rVV10 gives CuSiSO₂ [Pmc2₁] a cell volume (Z = 2) of 148.0 Å³. PET-MAD-S 1.6 (machine-learned potential) gives InGa₂PSb₂ [P3m1] a volume of the conventional unit cell (Z = 1) of 166.4 Å³.